Crystal & Space group & Case & Theory & Remark & Result \\
\hline
anatase (titanium dioxide) & - & nitrogen substituting for oxygen complexed with interstitial hydrogen & DFT-HSE06 & - & magnetic moment (q = 0) 0 μ_B \\
CsRb$_{2}$InBr$_{3}$Cl & Pm, No. 6 & +1.6% biaxial strain in the (001) plane & sX-LDA & - & calculated smallest valence-to-conduction band gap at the same k-point 3.715 eV \\
6H-BaTcO$_{3}$ & P6$_{3}$/mmc, No. 194 & - & DFT-r2SCAN & - & density-of-states mass of conduction electrons 2.6 m_e; conduction-band effective DOS at 300 K 1.1e+20 cm^-3; spacing of the two lowest conduction bands in the spin channel of the CBM 0.05 eV; hole effective mass 4.0 m_e; hole DOS effective mass 8.4 m_e; N$_{v}$ at 300 K 6.1e+20 cm^-3 \\
Ba$_{4}$RhSbO$_{8}$ & Cmmm, No. 65 & fluorine substituting for oxygen, site 4i at 0 0.16 0, in the growth that favours it most & r2SCAN with HSE06 band edges & further charges may be stable & charge-state +1 formation energy (E$_{F}$ at the VB maximum) -0.60 eV \\
TiN(001) on SiO2(110) (rutile structure) & - & - & r2SCAN+rVV10 & this method failed a lab check: a work of adhesion's change between two substrates & work of separation W$_{sep}$ 1.05 J m⁻²; W$_{ad}$ (capped at 2γ_metal) 1.05 J m⁻²; angle of contact 114 deg \\
SrH2S2 & P-3m1 & sheet, 2 layers & HSE06+D3 & - & vertical height h between the lowest and highest atoms 11.38 angstrom; average interlayer spacing 5.984 angstrom \\
cubic perovskite barium ruthenate & - & - & DFT-r2SCAN & - & spectral reflectance R(λ) at 450 nm 26 %; spectral reflectance R(λ) at 550 nm 14 %; spectral reflectance R(λ) at 633 nm 9 %; spectral reflectance R(λ) at 650 nm 8 % \\
Ba2Mg2Sb3 & C2/m & electrons & HSE06 + spin-orbit coupling & - & maximum PF/τ at 300 K 7.6 ×10¹⁰ W/(m K² s); maximum PF/τ at 600 K 13 ×10¹⁰ W/(m K² s); maximum PF/τ at 900 K 15 ×10¹⁰ W/(m K² s) \\
Sc$_{3}$Pd$_{4}$P$_{4}$ & Immm, No. 71 & - & DFT-r2SCAN & - & real part ε$_{1}$ of the complex permittivity for 633 nm light 9.0; imaginary dielectric function ε$_{2}$(633 nm) 18 \\
V8Mn2Fe & C2/m & - & DFT-r2SCAN & - & maximum magnetic moment on an individual atom 1.47 μ_B; μ$_{0M}$ 0.03 T; absolute DOS spin polarization at E$_{F}$ 4 % \\
NaBi & P4/mmm, No. 123 & - & r2SCAN+rVV10 & - & total magnetic moment per atom 0.0 μB per atom \\
In$_{2}$SSe$_{2}$ & R$\bar{3}$m, No. 166 & - & PET-OMAD-S+D3(BJ) (machine-learned potential) & - & heat of formation -0.5 eV atom⁻¹ \\